Calculated properties

monoclinic Sb2Se3 (P21/c) by r2SCAN+rVV10 -> net moment per formula unit 0.00 μB
hexagonal GaMnTiC (P-6m2) by DFT (PBEsol) (remark: another spin order may be lower) -> total magnetic moment per formula unit 0.94 μB
trigonal Nd2O2S (P-3m1) by r2SCAN meta-GGA (remark: other calculations of this phase find no net moment) -> net moment 6.0 μB/formula unit
tetragonal ZnCuPt2 (P4/mmm) by r2SCAN meta-GGA -> magnetic moment 0.00 μB/formula unit
tetragonal CuBiTeO6 (P42nm) by r2SCAN+U -> magnetic moment 0.00 μB per formula unit
monoclinic WLiCsO4 (Cc) by r2SCAN meta-GGA -> net magnetic moment 0.00 μB/formula unit
monoclinic TaSr3O5 (Cm) by r2SCAN meta-GGA (remark: the magnetic order is undecided) -> net moment per formula unit 1.00 μB
hexagonal BiCuCa (P63/mmc) by r2SCAN meta-GGA -> magnetic moment 0.00 μB per formula unit
β-FeB (Pnma) by r2SCAN meta-GGA -> total spin moment 2.17 μB per formula unit
cubic AgK3O (Pm-3m) by HSE06 hybrid DFT -> total magnetic moment 0.00 μB/formula unit
AgHIF (Cmc21) by r2SCAN+rVV10 -> net magnetic moment 0.00 μB per formula unit
orthorhombic Co4Fe6LuSi2 (Immm) by r2SCAN meta-GGA -> total spin moment 22.4 μB per formula unit
tetragonal CrYO4 (I41/amd) by MS2 -> total magnetic moment 1.00 μB/formula unit
GaSe2 (P-1) by r2SCAN meta-GGA -> magnetic moment 0.00 μB per formula unit
cubic Al5Sc3O12 (Ia-3d) by r2SCAN meta-GGA -> total magnetic moment 0.00 μB/formula unit
orthorhombic MnSeO3 (Pnma) by r2SCANh -> magnetic moment per formula unit 0.00 μB